## orthorhombic Ba2SnS4 (barium tin sulfide) (Ama2, no. 40)
r²SCAN and r²SCAN+rVV10 results
max. polar LO freq.: 367 cm^-1

## orthorhombic Ni3(BO3)2 (Pnnm, no. 58)
r²SCAN+U and HSE06 results
max. polar LO freq.: 1405 cm^-1

## cubic Zn4P6ON12 (I-43m, no. 217)
r²SCAN results
max. polar LO freq.: 1156 cm^-1

## trigonal BaCoRuO6 (barium cobalt ruthenium oxide) (P312, no. 149)
r²SCAN+U and HSE06 results
max. polar LO freq.: 706 cm^-1

## triclinic C8H16Ba2O14 (P-1, no. 2)
r²SCAN and r²SCAN+rVV10 results
max. polar LO freq.: 3599 cm^-1

## trigonal CaAg2Te2 (calcium silver telluride) (P-3m1, no. 164)
r²SCAN and r²SCAN+rVV10 results
max. polar LO freq.: 211 cm^-1

## rhombohedral ZnIn2TiO6 (zinc indium titanium oxide) (R3, no. 146)
r²SCAN results
max. polar LO freq.: 713 cm^-1

## HfSnO3 (R-3)
r²SCAN and r²SCAN+rVV10 results
max. polar LO freq.: 668 cm^-1

## triclinic MgAl2TeSe3 (P1, no. 1)
r²SCAN and r²SCAN+rVV10 results
max. polar LO freq.: 393 cm^-1

## LiNbO3 (C2/c)
r²SCAN results
max. polar LO freq.: 826 cm^-1

## monoclinic SrN (strontium nitride) (C2/m, no. 12)
r²SCAN and HSE06 results
max. polar LO freq.: 450 cm^-1

## monoclinic CaScO(AsO4) (C2/c, no. 15)
r²SCAN results
max. polar LO freq.: 889 cm^-1

## orthorhombic SiO2 (C222, no. 21)
r²SCAN results
max. polar LO freq.: 1277 cm^-1

## YFeSbO6 (P312)
r²SCAN+U and PBEsol+U results
max. polar LO freq.: 667 cm^-1

## ZnAlF5·2H2O (Imma)
r²SCAN results
max. polar LO freq.: 3672 cm^-1

## monoclinic BiTe2 (bismuth telluride) (C2/m, no. 12)
r²SCAN and r²SCAN+rVV10 results
max. polar LO freq.: 149 cm^-1

## monoclinic Mg(ClO4)2 (P21/c, no. 14)
r²SCAN results
max. polar LO freq.: 1291 cm^-1

## Sr2OI2 (Ibam)
r²SCAN and r²SCAN+rVV10 results
max. polar LO freq.: 433 cm^-1

## orthorhombic YAgZrS4 (yttrium silver zirconium sulfide) (Imma, no. 74)
r²SCAN results
max. polar LO freq.: 352 cm^-1

## orthorhombic HfP2S6 (Fdd2, no. 43)
r²SCAN and r²SCAN+rVV10 results
max. polar LO freq.: 619 cm^-1

## monoclinic Mn2CrO5 (manganese chromium oxide) (P2/c, no. 13)
r²SCAN+U and HSE06 results
max. polar LO freq.: 718 cm^-1

## Ba2CaB6O12 (R-3c)
r²SCAN results
max. polar LO freq.: 1521 cm^-1

## orthorhombic CoC2N4H2 (Pnnm, no. 58)
r²SCAN and HSE06 results
max. polar LO freq.: 3459 cm^-1

## InGa3O6 (Cm)
r²SCAN results
max. polar LO freq.: 811 cm^-1

## double perovskite Ba2LuTaO6
r²SCAN results
remark: has imaginary modes
max. polar LO freq.: 693 cm^-1

## monoclinic Gd2Ge2O7 (C2/m, no. 12)
r²SCAN and HSE06 results
max. polar LO freq.: 989 cm^-1

## monoclinic ScOF
r²SCAN results
max. polar LO freq.: 733 cm^-1

## monoclinic ZnMoO4 (zinc molybdenum oxide) (C2/m, no. 12)
r²SCAN results
max. polar LO freq.: 1012 cm^-1

## alpha-NaVO(PO4)
r²SCAN+U and HSE06 results
max. polar LO freq.: 1151 cm^-1

## tetragonal Lu2CuO4 (lutetium copper oxide) (I4/mmm, no. 139)
r²SCAN and HSE06 results
max. polar LO freq.: 729 cm^-1

## monoclinic V6O5F19 (Cm, no. 8)
r²SCAN+U+rVV10 and HSE06 results
max. polar LO freq.: 1086 cm^-1

## InAl3Te4 (P63mc)
r²SCAN and r²SCAN+rVV10 results
max. polar LO freq.: 433 cm^-1